We ran Boltzmann equation in the hybrid HSE06 on TmHO (space group No. 216) (temperature: 300) and found that its mean lattice thermal conductivity at 300 K by the Boltzmann equation in HSE06 is 32.94 W/(m K), its lattice thermal conductivity in its worst direction at 300 K by the Boltzmann equation in HSE06 is 32.94 W/(m K), its ratio of the best direction's lattice thermal conductivity to the worst's at 300 K by the Boltzmann equation in HSE06 is 1.00, its mean width of the phonons, as a share of their frequency, at 300 K by the Boltzmann equation in HSE06 is 0.99 % and its share of the lattice thermal conductivity that is tunnelling between modes at 300 K by the Boltzmann equation in HSE06 is 0.27 %.
When RaPo (space group Fm-3m) (temperature: 300) is calculated with Boltzmann equation in the hybrid HSE06, the mean lattice thermal conductivity at 300 K by the Boltzmann equation in HSE06 is 4.36 W/(m K), the lattice thermal conductivity in its worst direction at 300 K by the Boltzmann equation in HSE06 is 4.36 W/(m K), the ratio of the best direction's lattice thermal conductivity to the worst's at 300 K by the Boltzmann equation in HSE06 is 1.00, the mean width of the phonons, as a share of their frequency, at 300 K by the Boltzmann equation in HSE06 is 1.30 % and the share of the lattice thermal conductivity that is tunnelling between modes at 300 K by the Boltzmann equation in HSE06 is 1.00 %.
Measurements on SnZnCu2S4 (I-4) find a thermal conductivity of 4.72 W/(m K) (300 K). We ran Boltzmann equation in the hybrid HSE06 on SnZnCu2S4 (space group No. 82) (temperature: 300) and found that its mean lattice thermal conductivity at 300 K by the Boltzmann equation in HSE06 is 8.52 W/(m K), its lattice thermal conductivity in its worst direction at 300 K by the Boltzmann equation in HSE06 is 8.33 W/(m K), its ratio of the best direction's lattice thermal conductivity to the worst's at 300 K by the Boltzmann equation in HSE06 is 1.07 and its mean width of the phonons, as a share of their frequency, at 300 K by the Boltzmann equation in HSE06 is 2.78 %.
We ran Boltzmann equation in the hybrid HSE06 on GaZnCuTe3 (space group No. 8) (temperature: 300, grain: 20) and found that its mean lattice thermal conductivity at 300 K by the Boltzmann equation in HSE06 is 9.19 W/(m K), its lattice thermal conductivity in its worst direction at 300 K by the Boltzmann equation in HSE06 is 8.23 W/(m K), its ratio of the best direction's lattice thermal conductivity to the worst's at 300 K by the Boltzmann equation in HSE06 is 1.24, its mean width of the phonons, as a share of their frequency, at 300 K by the Boltzmann equation in HSE06 is 1.20 %, its share of the lattice thermal conductivity that is tunnelling between modes at 300 K by the Boltzmann equation in HSE06 is 1.00 % and its mean lattice thermal conductivity in HSE06 at 300 K in grains of 20 nm is 2.19 W/(m K).
Experimentally, Al2O3 (R-3c) has a thermal conductivity of 35 W/(m K) (α, ceramic, 273 K). When α-Al2O3 (space group R-3c) (temperature: 300) is calculated with Boltzmann equation in the hybrid HSE06, the mean lattice thermal conductivity at 300 K by the Boltzmann equation in HSE06 is 36.28 W/(m K), the lattice thermal conductivity in HSE06 at 300 K in the worst direction is 35.1 W/(m K), the ratio of the best direction's lattice thermal conductivity to the worst's at 300 K by the Boltzmann equation in HSE06 is 1.10, the mean width of the phonons, as a share of their frequency, at 300 K by the Boltzmann equation in HSE06 is 0.73 % and the share of the lattice thermal conductivity that is tunnelling between modes at 300 K by the Boltzmann equation in HSE06 is 1.69 %.
In experiments on SrMoO4 (tetragonal, I41/a), the thermal conductivity is 4.2 W/(m K) (single crystal, along c, 300 K). We ran Boltzmann equation in the hybrid HSE06 on SrMoO4 (space group P21/c) (temperature: 300) and found that its mean lattice thermal conductivity at 300 K by the Boltzmann equation in HSE06 is 0.88 W/(m K), its lattice thermal conductivity in its worst direction at 300 K by the Boltzmann equation in HSE06 is 0.67 W/(m K), its ratio of the best direction's lattice thermal conductivity to the worst's at 300 K by the Boltzmann equation in HSE06 is 1.56, its mean width of the phonons, as a share of their frequency, at 300 K by the Boltzmann equation in HSE06 is 6.12 % and its share of the lattice thermal conductivity that is tunnelling between modes at 300 K by the Boltzmann equation in HSE06 is 57.54 %.